First-principles data

r²SCAN predicts that YbMgSi (Pnma) has an E_above_hull of 13 meV atom⁻¹, an atomisation energy per atom of 3.33 eV atom⁻¹, a density of states at the Fermi level of 0.74 per eV per atom, a band value of the electronic specific heat coefficient of 5.22 mJ/(mol K²), a density of 5.73 g/cc and a ΔHf (incl. SOC) of -0.535 eV atom⁻¹.